Computed values

## ZrTaNb$_2$N$_4$ (P4mm)
PBEsol+DMFT results
remark: doubtful: differences from other cells or methods may come from unequal k-meshes, smearings or other settings
quasiparticle mass enhancement 1/Z: 1.074